* TaIrTe4 (tantalum iridium telluride) (space group Cm, monoclinic): r²SCAN+rVV10 atomic volume 26.8 Å³/atom
* Gd0.125Bi0.875VO4 (space group I41/amd), random alloy: r²SCAN atomic volume 14.2 Å³/atom
* Ca3Ir2As3 (calcium iridium arsenide) (space group Cmcm, orthorhombic): r²SCAN atomic volume 20.8 Å³/atom
* Ti-Fe-Al compound Ti3Fe2Al (space group P4/mmm, tetragonal): BEEF-vdW atomic volume 14.0 Å³/atom
* Cu2BeO3 (copper beryllium oxide) (space group I-4m2, tetragonal): r²SCAN+U atomic volume 9.4 Å³/atom
* Pd3In2S2 (palladium indium sulfide) (space group R-3m, rhombohedral): r²SCAN atomic volume 19.0 Å³/atom
* Zr5Ge3 (zirconium germanide) (space group P6_3/mcm, hexagonal), biaxial ε∥ = +2%, (0001) plane: r²SCAN atomic volume 20.5 Å³/atom
* CuSe3O9 (space group Cc): r²SCAN atomic volume 15.5 Å³/atom